Calculated properties

Y<sub>5</sub>Zn intermetallic (P4/mmm)
functional: PET-OMAD-S (machine-learned potential)
unit cell volume: 167.6 Å³
number of formula units Z: 1

Ga<sub>2</sub>Li<sub>2</sub>SeTe<sub>3</sub> (C2)
functional: DFT (LDA)
volume of the conventional unit cell (16 atoms): 426.7 Å³